Calculations on Hf3TiZn12 (P4/mmm) with DFT-r2SCAN yield an EFG V_zz (Ti) of -1.22 ×10²¹ V/m², a η of the EFG at Ti of 0.00, an absolute value of the nuclear quadrupole coupling constant of titanium of 7.31 MHz and a highest pure quadrupole resonance frequency of titanium of 1.57 MHz.
Calculations on GaMn2Pd4Sb (R-3m) with DFT-r2SCAN yield an EFG V_zz (Mn) of 0.94 ×10²¹ V/m², a η of the EFG at Mn of 0.00, an absolute value of the nuclear quadrupole coupling constant of manganese of 7.53 MHz, a highest pure quadrupole resonance frequency of manganese of 2.26 MHz, an EFG V_zz (Ga) of -1.11 ×10²¹ V/m² and a η of the EFG at Ga of 0.00.